Calculated properties

Compound & Symmetry & System & Method & Remark & Result \\
\hline
Cr2Ni9Sn & P4/mmm & - & r2SCAN & - & sizes of spin moments (with spin-orbit coupling, Cr) 2.52 μB; net spin moment (with spin-orbit coupling) 4.30 μB per formula unit \\
CaNiSc$_4$O$_8$ & R3m, no. 160 & - & r²SCAN+U & - & energy above hull 83 meV/atom; density 3.85 g/cm³ \\
LaY$_4$P$_5$ & Immm, no. 71 & - & r2SCAN & - & energy of formation -1.84 eV per atom \\
LaAu$_6$Ga$_4$ & P-6m2, no. 187 & - & r2SCAN & - & permittivity at 633 nm (ε1) -11; permittivity at 633 nm (ε2) 19 \\
Ti$_6$Ni$_7$Ga$_{16}$ & Fm-3m, no. 225 & - & BEEF-vdW & - & energy of formation -0.38 eV per atom \\
Rh7Sn & Fm-3m & - & LAK & - & volume 15.2 Å³ per atom \\
Ba$_3$Fe$_2$SnO$_9$ & P-3m1, no. 164 & - & r²SCAN+U & without LO-TO splitting & top optical phonon 680 cm⁻¹ \\
ScRh$_6$Si$_4$ & P-6m2, no. 187 & - & r2SCAN & - & interband ε2 (0.5 eV) 38; interband ε2 (0.75 eV) 38; interband ε2 (1 eV) 32; interband ε2 (1.25 eV) 30; interband ε2 (1.5 eV) 29; interband ε2 (2 eV) 20 \\
Ba$_6$Mg$_{11}$F$_{34}$ & P-1, no. 2 & - & r2SCAN & - & energy above hull 2 meV/atom; cohesive energy 5.16 eV/atom; density 4.30 g/cm³ \\
ordered Hf$_{0.5}$Zr$_{0.5}$O$_2$ & Pc, no. 7 & Si$_\text{Hf}$-Al$_\text{Zr}$, an ordered alloy & HSE06 & the host may rearrange around Al_Zr–Si_Hf(+2); shallow levels aren't counted & highest stable charge 2 e \\
benitoite-type BaSi$_4$O$_9$ & - & point defect Fe$_\text{Si}$, site 2c at 1/3 2/3 0 & HSE06 & - & zero phonon line (hole capture at charge -2) 5.29 eV; relaxation energy (hole capture at charge -2) 1.29 eV; mean phonon energy (hole capture at charge -2) 87 meV; lower bound on the Huang Rhys factor (hole capture at charge -2) 14.8; classical barrier to nonradiative capture (hole capture at charge -2) 3.12 eV; emission peak if radiative (hole capture at charge -2) 4.01 eV \\
luzonite-type In$_{0.25}$Ga$_{0.75}$N & - & neutral point defect V$_\text{Ga}$, Ga-rich & r2SCAN & - & unrelaxed formation energy 8.05 eV; change of net moment 3 μB \\
Ba$_2$CrSnO$_6$ & I4/mmm, no. 139 & - & r²SCAN+U shifted to the HSE06 gap & - & direct absorption at 589 nm 0.00 per μm; efficiency of an ideal solar cell 0.5 μm thick by direct absorption 9.7 % \\
ThOTe & P4/nmm & at 300 K & r²SCAN+rVV10 & - & median speed (heat carriers along the worst direction) 1.1 km/s; median lifetime (heat carriers along the worst direction) 12 ps \\
stannite Cu$_2$ZnSiS$_4$ & - & point defect Li$_\text{Zn}$, in the growth that favours it most & r²SCAN with HSE06 band edges & - & formation energy with Fermi level in mid gap -0.34 eV \\
Cs$_3$Cu$_2$CdBr$_9$ & P-3m1, no. 164 & - & r²SCAN+U+rVV10 & - & wavelength (dip in reflectance) 590 nm; reflectance (dip in reflectance) 1 % \\